Computed values

Crystal, Symmetry, Method, Remark, Result
Na2Mn2AsP, P4mm, r2SCAN, not the ground state, total spin moment 4.65 μB per formula unit
PbTeF6, Fdd2, r2SCAN, -, net moment 0.00 μB/formula unit
Ru2VO4F2, Pnnm, r2SCAN+U, -, magnetic moment 0.00 μB per formula unit
Rb3Ca2Br7, I4/mmm, r2SCAN+rVV10, -, net magnetic moment 0.00 μB per formula unit
AlV2S4, I4_1md, r2SCAN, -, total magnetic moment 0.00 μB per formula unit
Ni6SnTe2, I4mm, r2SCAN, the magnetic order is undecided, magnetic moment 0.21 μB/formula unit
TiAlB4, P6/mmm, r2SCAN, -, magnetic moment 0.00 μB/formula unit
Cs4RuO4, C2/m, r2SCAN, the magnetic order is undecided, net magnetic moment 0.00 μB per formula unit
ZrTi2Sb, P42/mmc, r2SCAN, -, total magnetic moment per formula unit 0.00 μB
Nb8MoC9, P-31m, r2SCAN, -, net magnetic moment 0.00 μB per formula unit
strontium molybdate(IV), P2_1/m, r2SCAN+U, -, magnetic moment 0.00 μB per formula unit
Mn2AlOsO6, R3, r2SCAN+U, -, magnetic moment 7.0 μB per formula unit